* triclinic BaRb2Cl6 in P-1, #2: G₀W₀@r2SCAN, before the exciton calculated band gap by G0W0, before the exciton 5.33 eV